Calculated properties

Q: What does r2SCAN+rVV10 give for Rb2AgGaAs2 (Ibam)?
A: The cell volume is 643.0 Å³ and the number of formula units Z is 4.

Q: What does r²SCAN give for CsWReSiN6 (I4_1/a)?
A: The unit cell volume is 3186 Å³ and the number of formula units Z is 16.

Q: What does GGA-PBEsol give for BaMnSb (P4/nmm) (remark: not the ground state)?
A: The unit cell volume (6 atoms) is 169.3 Å³.

Task: estimate the r2SCAN+D3(BJ)+SOC result for AuPd2CuSn2 (P3m1).
Answer: unit cell volume 99.83 Å³ and number of atoms in the cell 6